compound	symmetry	theory	result
PbMgSeTe	P2/m, No. 10	SOGGA	unit cell volume 214.2 Å³; number of formula units Z 2
SiGe2N4	I-42d, No. 122	PBEsol	unit cell volume 299.9 Å³; number of atoms in the cell 28; volume per atom 10.71 Å³
Hf3Ir4Si4	Immm	r2SCAN	unit cell volume (22 atoms) 342.2 Å³; volume per atom 15.55 Å³
Mn2B	I4/mcm, No. 140	PBEsol	unit cell volume 102.0 Å³; number of atoms in the cell 12